DFT results

La3NiGa10 (Immm, #71) (spin-orbit: if heavy) was studied in r2SCAN with the coupling to phonons, where its linear specific heat coefficient γel (r2SCAN, incl. any SOC correction) equals 13.32 mJ/(mol K²).
Within r2SCAN with the coupling to phonons, Sc5NbRu6 (Immm, #71) is found to have a linear specific heat coefficient γel (r2SCAN, incl. any SOC correction) of 20.21 mJ/(mol K²).
YB (P63/mmc, #194) (spin-orbit: if heavy) was studied in r2SCAN with the coupling to phonons, where its linear specific heat coefficient γel (r2SCAN, incl. any SOC correction) equals 6.55 mJ/(mol K²).
Within Eliashberg theory (on r2SCAN's linear response, with PBEsol's spin-orbit correction), Hf2B3 (Cmcm, #63) is found to have a linear specific heat coefficient γel (r2SCAN, incl. any SOC correction) of 3.11 mJ/(mol K²), a Tc (anisotropic Eliashberg, r2SCAN, any SOC correction included) of 0.0 K, an EPC constant λ of 0.25, an isotropic Eliashberg Tc of 0.0 K, a λ × mean-squared phonon energy from r2SCAN (SOC correction included, if any) of 573 meV² and a logarithmic moment ω_log of the Eliashberg spectral function at the r2SCAN level, after any spin-orbit correction of 32.2 meV.
Ta3Nb2Ru (Imma, #74) was studied in Eliashberg theory (on r2SCAN's linear response, with PBEsol's spin-orbit correction), where its linear specific heat coefficient γel (r2SCAN, incl. any SOC correction) equals 16.84 mJ/(mol K²), its Tc (anisotropic Eliashberg, r2SCAN, any SOC correction included) equals 1.2 K, its EPC constant λ equals 0.50, its isotropic Eliashberg Tc equals 1.1 K, its London magnetic penetration depth of the defect-free crystal (r2SCAN plus any SOC correction) equals 44 nm and its superconducting coherence length in the clean limit equals 407 nm.
La5Bi4Se (Immm, #71) was studied in Eliashberg theory (on r2SCAN's linear response, with PBEsol's spin-orbit correction), where its linear specific heat coefficient γel (r2SCAN, incl. any SOC correction) equals 10.31 mJ/(mol K²), its Tc (anisotropic Eliashberg, r2SCAN, any SOC correction included) equals 0.0 K, its EPC constant λ equals 0.23, its isotropic Eliashberg Tc equals 0.0 K, its λ × mean-squared phonon energy from r2SCAN (SOC correction included, if any) equals 33 meV² and its logarithmic moment ω_log of the Eliashberg spectral function at the r2SCAN level, after any spin-orbit correction equals 11.0 meV.
Within r2SCAN with the coupling to phonons, Pd3S4 (Fd-3m, #227) is found to have a linear specific heat coefficient γel (r2SCAN, incl. any SOC correction) of 5.47 mJ/(mol K²).
Within Eliashberg theory (on r2SCAN's linear response, with PBEsol's spin-orbit correction), Ta3Mo (Immm, #71) is found to have a linear specific heat coefficient γel (r2SCAN, incl. any SOC correction) of 12.43 mJ/(mol K²), a Tc (anisotropic Eliashberg, r2SCAN, any SOC correction included) of 1.7 K, an EPC constant λ of 0.53, an isotropic Eliashberg Tc of 1.5 K, a superconducting gap variation across the Fermi surface (r2SCAN, SOC-corrected where applicable) of 48 % and a London magnetic penetration depth of the defect-free crystal of 41 nm.
Within Eliashberg theory (on r2SCAN's linear response, with PBEsol's spin-orbit correction), η-Hf3N2 is found to have a linear specific heat coefficient γel (r2SCAN, incl. any SOC correction) of 3.76 mJ/(mol K²), a Tc (anisotropic Eliashberg, r2SCAN, any SOC correction included) of 0.0 K, an EPC constant λ of 0.32, an isotropic Eliashberg Tc of 0.0 K, a λ × mean-squared phonon energy from r2SCAN (SOC correction included, if any) of 428 meV² and a logarithmic moment ω_log of the Eliashberg spectral function at the r2SCAN level, after any spin-orbit correction of 24.6 meV.
Within r2SCAN with the coupling to phonons, Sr2Pd4As3 (I-4m2, #119) is found to have a linear specific heat coefficient γel (r2SCAN, incl. any SOC correction) of 11.05 mJ/(mol K²).
Within Eliashberg theory (on r2SCAN's linear response, with PBEsol's spin-orbit correction), Nb3W (Pmma, #51) is found to have a linear specific heat coefficient γel (r2SCAN, incl. any SOC correction) of 19.28 mJ/(mol K²), a Tc (anisotropic Eliashberg, r2SCAN, any SOC correction included) of 6.9 K, an EPC constant λ of 0.85, an isotropic Eliashberg Tc of 6.6 K, a superconducting gap variation across the Fermi surface (r2SCAN, SOC-corrected where applicable) of 32 % and a London magnetic penetration depth of the defect-free crystal (r2SCAN plus any SOC correction) of 35 nm.
Mg2In7 (C2/m) (spin-orbit: if heavy) was studied in r2SCAN with the coupling to phonons, where its linear specific heat coefficient γel (r2SCAN, incl. any SOC correction) equals 14.55 mJ/(mol K²).
TiNb2C3 (P-3m1, #164) (spin-orbit: if heavy) was studied in r2SCAN with the coupling to phonons, where its linear specific heat coefficient γel (r2SCAN, incl. any SOC correction) equals 7.79 mJ/(mol K²).
Within Eliashberg theory (on r2SCAN's linear response, with PBEsol's spin-orbit correction), Sc5SbTe5 (C2/m, #12) is found to have a linear specific heat coefficient γel (r2SCAN, incl. any SOC correction) of 13.21 mJ/(mol K²), a Tc (anisotropic Eliashberg, r2SCAN, any SOC correction included) of 0.0 K, an EPC constant λ of 0.23, an isotropic Eliashberg Tc of 0.0 K, a λ × mean-squared phonon energy from r2SCAN (SOC correction included, if any) of 86 meV² and a logarithmic moment ω_log of the Eliashberg spectral function at the r2SCAN level, after any spin-orbit correction of 16.1 meV.
NiBe3 (Fm-3m, #225) (spin-orbit: if heavy) was studied in r2SCAN with the coupling to phonons, where its linear specific heat coefficient γel (r2SCAN, incl. any SOC correction) equals 4.04 mJ/(mol K²).
BiTeSe4 (P2/m, #10) was studied in Eliashberg theory (on r2SCAN's linear response, with PBEsol's spin-orbit correction), where its linear specific heat coefficient γel (r2SCAN, incl. any SOC correction) equals 13.21 mJ/(mol K²), its Tc (anisotropic Eliashberg, r2SCAN, any SOC correction included) equals 2.7 K, its EPC constant λ equals 0.75, its isotropic Eliashberg Tc equals 2.3 K, its superconducting gap variation across the Fermi surface (r2SCAN, SOC-corrected where applicable) equals 70 % and its London magnetic penetration depth of the defect-free crystal (r2SCAN plus any SOC correction) equals 103 nm.